Computed values

## In5Si2 (P21/m)
r2SCAN meta-GGA results
net spin moment: 0.00 μB/atom